Simulation summary

PBE gives TaSi3C3Sn in Pmm2 a unit cell volume (Z = 1) of 119.0 Å³ and a volume per atom of 14.88 Å³.
EAM (force field) predicts that orthorhombic CuMo3 in Cmmm has a volume of the conventional unit cell of 121.8 Å³, a number of atoms in the cell of 8 and a volume per atom of 15.22 Å³.
SOGGA predicts that tetragonal AgHf5In4 in P4/mmm has a unit cell volume of 201.8 Å³, a number of formula units Z of 1 and a volume per atom of 20.18 Å³.
revPBE gives CsSnI3 in Pnma (remark: it relaxed far from the starting structure) a volume of the conventional unit cell of 1033 Å³, a number of atoms in the cell of 20 and a volume per atom of 51.64 Å³.
r²SCAN gives triclinic Fr4O7PdSi2 in P-1 a unit cell volume (14 atoms) of 310.8 Å³ and a volume per atom of 22.20 Å³.
HSE06 predicts that cubic As4Ge3 in P-43m has a unit-cell volume (7 atoms) of 163.0 Å³.
r2SCAN+D3(BJ)-ATM gives orthorhombic tin disulfide (SnS2) in Pna21 a volume of the unit cell of 328.6 Å³ and a number of formula units Z of 4.
r²SCAN predicts that tetragonal Al2CuRu in P4/mmm has a unit cell volume of 52.49 Å³ and a number of atoms in the cell of 4.
GFN1-xTB (tight binding) gives InAl3As4 in P-43m a unit-cell volume of 181.0 Å³ and a number of formula units Z of 1.
PBEsol predicts that trigonal BNbTi in P3m1 has a volume of the unit cell (Z = 1) of 42.13 Å³.
r2SCAN+D3(BJ) predicts that rhombohedral S3SeW2 in R3m has a volume of the unit cell (hexagonal axes) of 668.8 Å³ and a number of formula units Z of 6.
r²SCAN gives Sc6CdZnN2 in Fm-3m a unit cell volume of 691.6 Å³ and a number of atoms in the cell of 40.
HSE06 predicts that trigonal CNb4PSb2 in P-3m1 has a cell volume V of 136.7 Å³ and a number of atoms in the cell of 8.
r2SCAN+rVV10 predicts that rhombohedral Cs2F6HgZn in R-3m has a unit cell volume (hexagonal axes) of 1058 Å³ and a number of formula units Z of 6.
PBE predicts that tetragonal lithium tetraselenophosphate (Li3PSe4) in I-42m has a volume of the conventional unit cell of 376.9 Å³, a number of formula units Z of 2 and a volume per atom of 23.55 Å³.
SOGGA predicts that monoclinic Ge2PbSi2 in Cm has a cell volume (Z = 4) of 483.6 Å³ and a volume per atom of 24.18 Å³.
GFN1-xTB (tight binding) gives tetragonal CdCl4Cu2 in I-42m a unit cell volume of 338.6 Å³ and a number of formula units Z of 2.
r2SCAN+U predicts that tetragonal CrO6Si2Sr in P4/m has a volume of the unit cell of 282.8 Å³ and a number of formula units Z of 2.
r2SCAN+U gives triclinic Cu2Gd2LaO10SrTa in P-1 a unit cell volume (34 atoms) of 435.9 Å³.
HSE06 predicts that trigonal lithium aluminum disulfide (LiAlS2) in P3m1 has a volume of the unit cell of 68.41 Å³, a number of atoms in the cell of 4 and a volume per atom of 17.10 Å³.
r²SCAN predicts that beta-platinum dioxide has a unit cell volume (6 atoms) of 64.26 Å³.
PBEsol gives orthorhombic GeOSe2Sr in P212121 a cell volume V of 481.5 Å³ and a number of formula units Z of 4.
PBE predicts that orthorhombic AsIn4P3 in Amm2 has a unit cell volume of 435.1 Å³, a number of formula units Z of 2 and a volume per atom of 27.20 Å³.
r2SCAN+rVV10 predicts that triclinic Hf7O16Zr in P1 has a cell volume V (24 atoms) of 265.7 Å³ and a volume per atom of 11.07 Å³.
r²SCAN gives trigonal As2Cs3O7Y in P3m1 a unit-cell volume (13 atoms) of 258.3 Å³.
r²SCAN gives Bi3GeVMoO12 in Fdd2 a unit cell volume of 2141 Å³ and a number of atoms in the cell of 144.
SevenNet-0 (machine-learned potential) predicts that cubic Fe13Si3 in Pm-3m has a cell volume (16 atoms) of 179.7 Å³.
PBEsol gives tetragonal Bi2Mg4O in I4/mmm a volume of the unit cell (14 atoms) of 282.9 Å³.
PBEsol predicts that YCu3As2 in P-3m1 has a cell volume of 94.32 Å³, a number of atoms in the cell of 6 and a volume per atom of 15.72 Å³.
WC predicts that beta-silicon carbide has a cell volume of 84.07 Å³ and a number of atoms in the cell of 8.
HSE06 predicts that rhombohedral Al5AsN2Sb2 in R3m (remark: doubtful: it relaxed to a cell whose proportions differ from the given one's by over 8%) has a conventional cell volume (hexagonal axes, 30 atoms) of 581.9 Å³.
PET-OMAD-S (machine-learned potential) predicts that orthorhombic Al2O7SW2 in Imm2 has a unit cell volume (Z = 2) of 265.8 Å³.